First-principles data

1. Sr6Y2Ga4O15 (C2), Zr on Y's site: r2SCAN with HSE06 band edges (remark: further charges may be stable) transition level (−1/+1) above Ev 4.28 eV, transition level (−1/+1) below Ec 0.95 eV
2. CaMg2As2 (P-3m1), O on As's site: HSE06 donor level (0/+1) above Ev 1.45 eV, donor level (0/+1) below Ec 0.46 eV, acceptor level (−1/0) above Ev 1.85 eV, acceptor level (−1/0) below Ec 0.05 eV
3. tetragonal platinum sulfide (PtS) (P42/m), P substituting for S (P_S): r2SCAN with HSE06 band edges acceptor level (−1/0) above Ev 0.06 eV, acceptor level (−1/0) below Ec 1.20 eV
4. triclinic LiGeSe2 (P-1), P substituting for Se (P_Se), site 2i at 0.29 0.78 0.4: HSE06 acceptor level (−1/0) above Ev 0.70 eV, acceptor level (−1/0) below Ec 1.36 eV
5. orthorhombic MgCaSrSbAs (Cmc21), Al substituting for Mg (Al_Mg): r2SCAN+rVV10 with HSE06 band edges donor level (0/+1) above Ev 1.54 eV, donor level (0/+1) below Ec 0.02 eV
6. Be2TeSe (I-42d), interstitial Te: r2SCAN with HSE06 band edges double donor level (+1/+2) above Ev 0.41 eV, double donor level (+1/+2) below Ec 2.55 eV
7. orthorhombic barium copper selenide (BaCu2Se2) (Pnma), Ni substituting for Cu (Ni_Cu), site 4c at 0.08 0.25 0.46: r2SCAN with HSE06 band edges donor level (0/+1) above Ev 0.50 eV, donor level (0/+1) below Ec 1.19 eV, acceptor level (−1/0) above Ev 1.14 eV, acceptor level (−1/0) below Ec 0.55 eV
8. orthorhombic hafnium oxide (HfO2) (Pca21), Be substituting for Hf (Be_Hf): HSE06 transition level (−2/0) above Ev 1.55 eV, transition level (−2/0) below Ec 4.53 eV
9. trigonal Li2PtI6O18 (P3), C substituting for O (C_O), site 3d at 0.53 0.39 0.32: r2SCAN with HSE06 band edges transition level (0/+2) above Ev 1.60 eV, transition level (0/+2) below Ec 1.94 eV, acceptor level (−1/0) above Ev 2.92 eV, acceptor level (−1/0) below Ec 0.61 eV, double acceptor level (−2/−1) above Ev 3.21 eV, double acceptor level (−2/−1) below Ec 0.33 eV
10. beta-Si3N4 (P63/m), Mg–Mg defect pair (Mg_Si–Mg_Si): HSE06 (remark: the host may rearrange around Mg_Si–Mg_Si(0); the host may rearrange around Mg_Si–Mg_Si(-1)) acceptor level (−1/0) above Ev 1.12 eV, acceptor level (−1/0) below Ec 4.65 eV
11. monoclinic Al2Ag2Te3Se (C2), H at an interstitial site (H_i): r2SCAN+rVV10 with HSE06 band edges transition level (−1/+1) above Ev 0.81 eV, transition level (−1/+1) below Ec 1.26 eV
12. alpha-quartz SiO2 (P3221), N on O's site next to Zr on Si's site: r²SCAN double donor level (+1/+2) above Ev 0.71 eV, donor level (0/+1) above Ev 0.78 eV, acceptor level (−1/0) above Ev 2.72 eV
13. cubic bismuth gallium oxide (Bi3Ga5O12) (Ia-3d), Pb substituting for Bi (Pb_Bi): DD-RSH-CAM transition level (−1/+1) above Ev 1.62 eV, transition level (−1/+1) below Ec 3.54 eV
14. AgCu2PS4 (I-42m), Sr on Ag's site: r2SCAN with HSE06 band edges transition level (−1/+1) above Ev 1.92 eV, transition level (−1/+1) below Ec 0.62 eV
15. rhombohedral lithium tantalum niobium oxide (Li2TaNbO6) (R3), Ta-on-Nb antisite (Ta_Nb): HSE06 transition level (0/+4) above Ev 0.92 eV, transition level (0/+4) below Ec 4.23 eV
16. KCuZrSe3 (Cmcm), K vacancy: HSE06 acceptor level (−1/0) above Ev 0.00 eV, acceptor level (−1/0) below Ec 1.01 eV